{"compound": "Al4As3Bi", "space_group": "No. 215", "method": "r²SCAN", "cell volume V (Z = 1) [Å³]": 199.4}
{"compound": "Na3TaI2F6", "space_group": "No. 2", "method": "r²SCAN+rVV10", "cell volume V [Å³]": 508.6, "number of atoms in the cell": 24}
{"compound": "WRu3Cu2", "space_group": "No. 123", "method": "PET-OMAD-S (machine-learned potential)", "cell volume V [Å³]": 79.36, "number of formula units Z": 1}
{"compound": "Cs2AgBiCl6 double perovskite", "space_group": "Fm-3m", "method": "HSE06", "cell volume V [Å³]": 1304, "number of formula units Z": 4}
{"compound": "NiS2O7", "space_group": "No. 2", "method": "GGA-PBEsol", "cell volume V (20 atoms) [Å³]": 257.8, "volume per atom [Å³]": 12.89}
{"compound": "diamond (C)", "method": "PET-MAD-S 1.6 (machine-learned potential)", "cell volume V (8 atoms) [Å³]": 44.98}
{"compound": "PbCd3Se2Te2", "space_group": "Cm", "method": "rev-vdW-DF2", "cell volume V (Z = 2) [Å³]": 542.6, "volume per atom [Å³]": 33.91}
{"compound": "LiFePt2", "space_group": "No. 123", "method": "GGA-PBE", "cell volume V [Å³]": 54.76, "number of atoms in the cell": 4}
{"compound": "CeHICl", "space_group": "P-3m1", "method": "r²SCAN+rVV10", "cell volume V (Z = 2) [Å³]": 203.3}
{"compound": "Rb3P", "space_group": "No. 225", "method": "r²SCAN", "cell volume V [Å³]": 571.0, "number of atoms in the cell": 16}
{"compound": "ScInN2", "space_group": "No. 123", "method": "SevenNet-0 (machine-learned potential)", "cell volume V [Å³]": 49.20, "number of formula units Z": 1}
{"compound": "PbLaAlO4", "space_group": "No. 107", "method": "SevenNet-l3i5 (machine-learned potential)", "cell volume V (Z = 2) [Å³]": 186.7}
{"compound": "SrAl3Si", "space_group": "No. 107", "method": "r²SCAN", "cell volume V (10 atoms) [Å³]": 212.1, "volume per atom [Å³]": 21.21}
{"compound": "Y2CoSe2F4", "space_group": "No. 8", "method": "r²SCAN+rVV10", "cell volume V [Å³]": 1130, "number of formula units Z": 8}
{"compound": "Li10N3Br", "space_group": "P-6m2", "method": "MACE-MPA-0+D3(BJ) (machine-learned potential)", "cell volume V [Å³]": 172.0, "number of formula units Z": 1, "volume per atom [Å³]": 12.28}
{"compound": "LiAg2Ge", "space_group": "Fm-3m", "method": "LDA", "cell volume V (Z = 4) [Å³]": 243.6, "volume per atom [Å³]": 15.23}
{"compound": "Co5Al4Sn", "space_group": "No. 123", "method": "GGA-PBEsol", "cell volume V (10 atoms) [Å³]": 119.5}
{"compound": "CaCrMnP2", "space_group": "No. 119", "method": "PET-OMat-S (machine-learned potential)", "cell volume V (Z = 2) [Å³]": 158.0, "volume per atom [Å³]": 15.80}
{"compound": "Sn3Cu2Ag", "space_group": "No. 167", "method": "r²SCAN", "cell volume V (hexagonal axes, Z = 6) [Å³]": 725.6, "volume per atom [Å³]": 20.16}
{"compound": "Mn2Fe2PdPt5Ni6", "space_group": "No. 42", "method": "GGA-PBEsol", "cell volume V [Å³]": 809.1, "number of atoms in the cell": 64}
{"compound": "NbSi4C5", "space_group": "No. 82", "method": "PET-OMAD-S (machine-learned potential)", "cell volume V [Å³]": 222.9, "number of formula units Z": 2}
{"compound": "Fe3N", "space_group": "P6322", "method": "MACE-MPA-0 (machine-learned potential)", "cell volume V (8 atoms) [Å³]": 81.86}
{"compound": "RaGaAs", "space_group": "No. 156", "method": "PET-MAD-S 1.6 (machine-learned potential)", "cell volume V [Å³]": 92.01, "number of formula units Z": 1}
{"compound": "Zr2ScB6", "space_group": "R-3m", "method": "PET-OMAD-S (machine-learned potential)", "cell volume V (hexagonal axes) [Å³]": 269.6, "number of atoms in the cell": 27}
{"compound": "Ru2Ga", "space_group": "No. 139", "method": "r²SCAN", "cell volume V [Å³]": 82.68, "number of formula units Z": 2}
{"compound": "YNiAuZn", "space_group": "No. 160", "method": "HISS", "cell volume V (hexagonal axes, 12 atoms) [Å³]": 220.6}
{"compound": "Ge5SSe3Te", "space_group": "No. 160", "method": "r²SCAN", "cell volume V (hexagonal axes) [Å³]": 720.1, "number of atoms in the cell": 30}
{"compound": "Fr6Te2SeS", "space_group": "No. 143", "method": "GGA-PBEsol", "cell volume V [Å³]": 473.1, "number of formula units Z": 1}
{"compound": "NaAuPbSe2", "space_group": "No. 13", "method": "BEEF-vdW", "cell volume V [Å³]": 290.7, "number of formula units Z": 2, "volume per atom [Å³]": 29.07}
{"compound": "BaTiO3", "space_group": "No. 38", "method": "vdW-DF-C09", "cell volume V (Z = 2) [Å³]": 127.5, "volume per atom [Å³]": 12.75}
{"compound": "KCuHfS3", "space_group": "No. 11", "method": "r²SCAN", "cell volume V (12 atoms) [Å³]": 266.4}
{"compound": "YCo3B2", "space_group": "No. 191", "method": "r²SCAN", "cell volume V (6 atoms) [Å³]": 64.26}